We ran r2SCAN+rVV10 on GdSb(100) grown on MgSe2(100) and found that its shortest distance across the interface is 2.87 angstrom and its interface dipole barrier is -0.52 eV.
When I4/mmm VNi3(001) on P213 RuSi(100) is calculated with r2SCAN+rVV10, the shortest distance across the interface is 2.30 angstrom and the interface dipole barrier is 0.12 eV.
We ran r2SCAN+rVV10 on InGaP2(001) [zincblende (100)] grown on CdSnP2(100), fit 4 and found that its minimum film–substrate interatomic distance is 2.49 angstrom.
When LiC(011) grown on GaF3(01-12) is calculated with r2SCAN+rVV10, the shortest distance across the interface is 1.93 angstrom.
We ran r2SCAN+rVV10 on Co2MnGe(111) grown on CaIn2P2(0001) and found that its shortest distance across the interface is 2.32 angstrom and its interface dipole barrier is -0.369 eV.
When Cr2AlC(0001) grown on Li2AgSb(110) is calculated with r2SCAN+rVV10, the shortest distance across the interface is 2.65 angstrom and the interface dipole barrier is 1.01 eV.
We ran r2SCAN+rVV10 on MoC(10-10) grown on TaRuSb(110) and found that its shortest distance across the interface is 2.00 angstrom and its interface dipole barrier is 1.65 eV.
When TiSi2(001) (Cmcm) grown on CuAlSe2(101) is calculated with r2SCAN+rVV10, the shortest distance across the interface is 2.27 angstrom and the interface dipole barrier is -0.19 eV.
We ran r2SCAN+rVV10 on InP(100) grown on CdGeAs2(100), fit 3 and found that its minimum film–substrate interatomic distance is 2.33 angstrom.
When Ag(111) grown on Na2Te(111) is calculated with r2SCAN+rVV10, the shortest distance across the interface is 2.95 angstrom and the interface dipole barrier is 1.97 eV.
We ran r2SCAN+rVV10 on cubic TaN(100) grown on ferroelectric orthorhombic HfO2(100) and found that its shortest distance across the interface is 2.08 angstrom and its interface dipole barrier is -1.09 eV.
We ran r2SCAN+rVV10 on ScB12(111) grown on Pt2Si3(0001) and found that its shortest distance across the interface is 2.06 angstrom.
When TaB2(10-11) grown on Te(10-10) is calculated with r2SCAN+rVV10, the shortest distance across the interface is 2.25 angstrom and the interface dipole barrier is 0.18 eV.
When P4/mmm FePt(100) on P-4m2 HgCdTe2(100) [zincblende (110)] is calculated with r2SCAN+rVV10, the shortest distance across the interface is 2.66 angstrom and the interface dipole barrier is 0.44 eV.
When LuPd(100) grown on AlGa3N4(010) [wurtzite (11-20)] is calculated with r2SCAN+rVV10, the shortest distance across the interface is 2.14 angstrom and the interface dipole barrier is -0.16 eV.
We ran r2SCAN+rVV10 on NbAu2(10-10) grown on SnSe(100) (Pnma) and found that its shortest distance across the interface is 2.54 angstrom and its interface dipole barrier is 0.482 eV.
When Al(111) grown on AlSb(110) is calculated with r2SCAN+rVV10, the shortest distance across the interface is 2.61 angstrom and the interface dipole barrier is -0.266 eV.
When YGa2(11-20) grown on V2MoO8(010) is calculated with r2SCAN+rVV10, the shortest distance across the interface is 2.23 angstrom and the interface dipole barrier is -1.62 eV.
When MgAu(100) grown on MgO(100) is calculated with r2SCAN+rVV10, the shortest distance across the interface is 2.59 angstrom and the interface dipole barrier is 1.13 eV.
We ran r2SCAN+rVV10 on GdSb(100) grown on Ge2Sb2Te5(0001) and found that its shortest distance across the interface is 3.32 angstrom and its interface dipole barrier is -0.12 eV.
When Ti3AlN(110) grown on SrBiO3(010) is calculated with r2SCAN+rVV10, the shortest distance across the interface is 1.90 angstrom and the interface dipole barrier is -0.57 eV.
When Cr2AlC(0001) grown on ThOS(001) is calculated with r2SCAN+rVV10, the shortest distance across the interface is 2.23 angstrom and the interface dipole barrier is -0.00409 eV.
We ran r2SCAN+rVV10 on CuTe(001) grown on BaWO4(001) and found that its shortest distance across the interface is 3.26 angstrom and its interface dipole barrier is -0.13 eV.
When Ac(110) grown on PaCl5(110) is calculated with r2SCAN+rVV10, the shortest distance across the interface is 2.90 angstrom and the interface dipole barrier is -2.79 eV.
We ran r2SCAN+rVV10 on MgTi2O5(001) grown on cubic C(110) and found that its shortest distance across the interface is 1.42 angstrom.
We ran r2SCAN+rVV10 on NdZn(100) grown on MgAl2O4(100) and found that its shortest distance across the interface is 2.29 angstrom.
When TiN(100) grown on SiC(110) (F-43m) is calculated with r2SCAN+rVV10, the shortest distance across the interface is 1.90 angstrom and the interface dipole barrier is -2.14 eV.
When I-42d ZnGeP2(100) on P-4m2 Ga2AsP(001) [zincblende (100)], fit 4 is calculated with r2SCAN+rVV10, the minimum film–substrate interatomic distance is 2.31 angstrom.
When PdSi(011) grown on Bi2O2Se(112) is calculated with r2SCAN+rVV10, the shortest distance across the interface is 1.63 angstrom.
We ran r2SCAN+rVV10 on NiGe(001) grown on hexagonal BN(0001) and found that its shortest distance across the interface is 3.17 angstrom and its interface dipole barrier is 0.66 eV.
When Hf3Te2(001) grown on BaF2(111) is calculated with r2SCAN+rVV10, the shortest distance across the interface is 3.35 angstrom and the interface dipole barrier is 0.00 eV.
We ran r2SCAN+rVV10 on SrNb4O6(001) grown on TiS3(001) and found that its shortest distance across the interface is 2.86 angstrom and its interface dipole barrier is -3.26 eV.